Task: estimate the r²SCAN result for TiGe5 (space group P6_3/mmc).
Answer: ρ 5.99 g cm⁻³, energy relative to competing phases 332 meV/atom, cohesive energy E_c 3.90 eV per atom and density of states at the Fermi energy 0.53 per eV per atom

Q: What does r²SCAN give for LaAuZnGe2 (space group I-4m2)?
A: The ρ is 8.94 g cm⁻³.

Q: What does r²SCAN give for CoNi2Ga2Ge (space group P212121)?
A: The ρ is 8.82 g cm⁻³, the energy relative to competing phases is 44 meV/atom, the cohesive energy E_c is 4.20 eV per atom and the density of states at the Fermi energy is 0.31 per eV per atom.

Task: estimate the r²SCAN result for Bi2Hf4N3 (space group P-3m1).
Answer: ρ 12.63 g cm⁻³, energy relative to competing phases 63 meV/atom, cohesive energy E_c 6.20 eV per atom and density of states at the Fermi energy 0.33 per eV per atom

Task: estimate the r2SCAN+rVV10 result for Bi2TaO5 (space group P2_1/c).
Answer: ρ 9.34 g cm⁻³, energy relative to competing phases 118 meV/atom and cohesive energy E_c 5.49 eV per atom

Task: estimate the r2SCAN+rVV10 result for amorphous Sn79Zn14In7 oxide (remark: a learned potential made the glass).
Answer: mass density 6.553 g cm⁻³, Young's modulus 118.500 GPa, cation coordination number (mean) 5.711, average bond distance 2.066 Å and formation energy relative to the pure elements -1.732 eV per atom

In experiments on Nd3S4 (I-43d), the density is 6.02 g/cm³ (x-ray).
Task: estimate the r²SCAN result for Nd3S4 (space group I-43d).
Answer: ρ 5.87 g cm⁻³, energy relative to competing phases 39 meV/atom and density of states at the Fermi energy 0.69 per eV per atom

Q: What does r²SCAN give for CuZn2O3 (space group Pm)?
A: The ρ is 5.87 g cm⁻³, the energy relative to competing phases is 36 meV/atom and the cohesive energy E_c is 3.87 eV per atom.